crystal, symmetry, theory, magnetic moment [μB/formula unit]
spinel CdCr2S4, Fd-3m, PBEsol+U, 6.00